Simulation summary

When Mn3Rh (Cmcm) is calculated with r²SCAN, the unit cell volume (Z = 4) is 226.6 Å³.